Q: What does DFT (LDA) give for YScV2O8 in I-4?
A: The unit-cell volume is 252.6 Å³, the number of formula units Z is 2 and the volume per atom is 10.52 Å³.

Q: What does DFT-r2SCAN give for LaAu₂AgAl₂ in P3̄m1, no. 164?
A: The unit-cell volume is 123.2 Å³ and the number of formula units Z is 1.

Task: estimate the B1WC result for BaSrSn₂N₄ in I4̄, no. 82.
Answer: unit-cell volume (16 atoms) 276.6 Å³

Q: What does DFT-PBEsol give for Lu₂AsBi in R3̄m, no. 166?
A: The unit-cell volume (hexagonal axes) is 302.4 Å³ and the number of atoms in the cell is 12.

Q: What does EAM (force field) give for Cu₄PtAl₅ in P4/mmm, no. 123?
A: The unit-cell volume (10 atoms) is 147.6 Å³.

Q: What does SevenNet-0 (machine-learned potential) give for alpha-quartz SiO2 in P3221?
A: The unit-cell volume is 120.3 Å³ and the number of formula units Z is 3.

Task: estimate the DFT-PBEsol result for VMoB₄ in Pmmm, no. 47.
Answer: unit-cell volume 49.17 Å³ and number of formula units Z 1

Q: What does MACE-MPA-0 (machine-learned potential) give for NbP in I4₁md, no. 109?
A: The unit-cell volume (8 atoms) is 124.3 Å³.

Task: estimate the DFT-r2SCAN result for NaBeP in P6₃/mmc, no. 194.
Answer: unit-cell volume 102.4 Å³ and number of atoms in the cell 6

Q: What does DFT-HSE06 give for TiV₃O₉ in Cc, no. 9?
A: The unit-cell volume is 808.1 Å³ and the number of atoms in the cell is 52.

Q: What does r2SCAN+U give for LiMn2O4 in Pmc21?
A: The unit-cell volume is 136.1 Å³ and the number of atoms in the cell is 14.

Task: estimate the PET-MAD-S 1.6 (machine-learned potential) result for Pb₃Zn₅S₆Se₂ in P3m1, no. 156.
Answer: unit-cell volume 399.7 Å³ and number of formula units Z 1

Q: What does OFR2 give for bromargyrite (AgBr)?
A: The unit-cell volume (8 atoms) is 185.0 Å³.

Task: estimate the DFT-r2SCAN result for ZnInNO in Pca2₁, no. 29.
Answer: unit-cell volume (Z = 4) 219.9 Å³ and volume per atom 13.74 Å³

Task: estimate the DFT-r2SCAN result for Cu₆InGa in P6̄m2, no. 187.
Answer: unit-cell volume 104.1 Å³ and number of atoms in the cell 8

Task: estimate the PET-OMAD-S (machine-learned potential) result for Cd₅HgS₄Se₂ in P3̄m1, no. 164.
Answer: unit-cell volume 248.1 Å³, number of formula units Z 1 and volume per atom 20.68 Å³